Calculated properties

When SnFeAg2Se4 in Pmn2_1, No. 31 is calculated with r²SCAN+rVV10, the vibrational entropy (50 K) is 71.2 J/(mol K), the vibrational entropy (100 K) is 152.8 J/(mol K), the vibrational entropy (200 K) is 268.0 J/(mol K), the vibrational entropy (298 K) is 343.2 J/(mol K), the vibrational entropy (600 K) is 479.2 J/(mol K) and the vibrational entropy (1000 K) is 580.8 J/(mol K). In experiments on SnFeAg2Se4 (phase not stated), the standard entropy is 327 J/(mol K) (298 K, EMF of galvanic cells).